1. ZnInAsTe (R3m), Te vacancy: r2SCAN+rVV10 with HSE06 band edges (remark: further charges may be stable) E_ZPL (electron capture, initial charge +1) 0.56 eV, relaxation energy for electron capture in charge state +1 0.68 eV, avg. phonon energy (e⁻ capture at q = +1) 12 meV, lower bound to the Huang-Rhys S factor for electron capture at a centre in charge state +1 59.0, classical NMP barrier (e⁻ capture, initial charge state +1) 0.01 eV
2. HfTi3CrC5 (R3m): MS2 (remark: doubtful: it includes the strain energy of another functional's geometry) formation energy from the elements -0.63 eV per atom
3. rhombohedral Sm(HCO₂)₃ (R3m): r²SCAN electron effective mass 1.30 mₑ
4. tetragonal PtIr₄Nb₅ (P4/mmm): r²SCAN R(450 nm) 59 %, R(550 nm) 58 %, R(633 nm) 54 %, R(650 nm) 54 %
5. hexagonal Fe₃Ta₅ (P6₃/mcm): r²SCAN Fermi-level density of states 0.90 per eV per atom
6. La2W4SiGe3C2 (I4mm), +0.8% uniaxial strain along [110]: GGA-PBEsol calculated VBM–CBM gap 0.00 eV
7. Pt2SbP7F24 (R3m), (01-11) surface: r2SCAN+rVV10 surface energy per unit area 0.13 J/m²
8. wurtzite ZnSe, copper-for-zinc substitution: HSE (remark: further charges may be stable) acceptor ionization energy (0/-) 0.67 eV, trap depth Ec − Et (0/-) 1.78 eV; vs measured: ZnSe (F-43m): defect level below the conduction band 1.98 eV (single crystal, for Cu, acceptor, Cu on Zn site, singly negative to neutral); ZnSe (zinc blende, F-43m): defect level above the valence band 0.75 eV (for Cu, acceptor)
9. monoclinic AgLaSe₂ (Pm): r2SCAN+rVV10 selenium 4p band centre (filled states only, valence band top at zero) -2.55 eV
10. monoclinic C₁₆H₁₆N₂O₄S (P2₁): r²SCAN non-SOC r2SCAN band gap 2.00 eV
11. Pca21 ZrO2(110) on F-43m InAs(110): r2SCAN+rVV10 with HSE06 band edges valence band offset (film relative to the substrate) -3.44 eV, conduction band offset (film relative to the substrate) 1.77 eV
12. monoclinic NiN₂H₆Cl₂ (C2/m): r2SCAN+U+rVV10 stiffness coefficient c11 36.0 GPa, stiffness coefficient c12 23.2 GPa, stiffness coefficient c13 16.3 GPa, stiffness coefficient c22 36.2 GPa, stiffness coefficient c23 20.0 GPa, stiffness coefficient c33 63.0 GPa
13. D022 Al₃Ta, -1.5% biaxial strain in the (100) plane: EAM (force field) minimum optical phonon frequency ω_min at the Γ point (imaginary modes negative) 115.2 cm⁻¹
14. rhombohedral BaTiF₆(112̄0) deposited on hexagonal MoTe₂(0001): r2SCAN+rVV10 ideal work of separation 0.230 J/m², shortest nearest-neighbor distance across the interface 3.16 Å, interface dipole Δ 0.0281 eV
15. orthorhombic RuCo (Pmma): r²SCAN plasma frequency 4.92 eV, vF,rms 3.42 ×10⁵ m/s, ρ0λ product 7.61 ×10⁻¹⁶ Ω m², minimum plasma energy ħω_p 4.21 eV, maximum plasma frequency 5.87 eV, electrical resistivity times electron mean free path (ρ·λ) for transport along the best axis 5.65 ×10⁻¹⁶ Ω m²
16. CaIn2 (P63/mmc): r2SCAN+SOC (remark: The undoped crystal's own electrons and holes change the coefficient by 10 μV/K or more up to 10²⁰ per cm³ at 300 K, up to 10²¹ at 600 K and up to 10²¹ at 900 K, and the second set's often at heavier doping and lower temperature too. Those values, of which some even have their sign reversed, hang on the overlap, and on giving electrons and holes the same relaxation time. r2SCAN can close a real gap. HSE06 gives these bands no gap) undoped thermopower at 300 K with ∇T along a -18 uV/K, undoped thermopower at 600 K with ∇T along a -36 uV/K, undoped thermopower at 900 K with ∇T along a -49 uV/K, Seebeck coefficient Sc of the undoped material at 300 K 7 uV/K, Seebeck coefficient Sc of the undoped material at 600 K 10 uV/K, Seebeck coefficient Sc of the undoped material at 900 K 12 uV/K
17. tetragonal Al₂Ag₄Ca (I4/mmm): r²SCAN bandwidth of hyperbolic dispersion 0.00 eV, mean imaginary part of the interband dielectric function from 800 to 2500 nm 38
18. monoclinic Sn₃Ba₂O₈ (C2/m), free carriers (electrons): HSE06+SOC thermopower S with 1e+18 carriers/cm³ at 300 K -369 uV/K, thermopower S with 1e+19 carriers/cm³ at 300 K -182 uV/K, thermopower S with 1e+20 carriers/cm³ at 300 K -53 uV/K
19. monoclinic CdAtBr (P2₁/m): r2SCAN+rVV10 formation energy from the elements -0.77 eV per atom
20. hexagonal Hf(101̄0) on top of cubic BaSe(100): r2SCAN+rVV10 with HSE06 band edges (remark: this method failed a lab check: a barrier's change between two metals on one substrate) electron Schottky barrier 0.10 eV, hole Schottky barrier 2.57 eV
21. trigonal V₄Si₂CN (P3̄m1): r²SCAN volume-normalized absorption cross section of a small nanosphere in water (400–700 nm) 16 μm²/μm³, volume-normalized absorption cross section of a small nanosphere in water (700–1350 nm) 4.2 μm²/μm³
22. BaBiTeO6 (P312): r²SCAN net spin moment with SOC 0.95 μB per formula unit
23. tetragonal SnMgAg₂Te₄ (I4̄2m): HSE06+SOC S (undoped, τ ∝ 1/DOS, 600 K) -525 uV/K, S (undoped, τ ∝ 1/DOS, 900 K) -340 uV/K
24. cubic MnF₃ (Pm3̄m): r2SCAN+rVV10 density of electronic states g(E) within roughly 0.2 eV on either side of the Fermi level 0.131 states/eV per atom, spin polarization P close to the Fermi level 100 %, highest spin magnetic moment among all atomic sites 3.566 Bohr magnetons; vs measured: MnF3 (monoclinic, C2/c): ordered moment 4 μB (for Mn, neutron diffraction)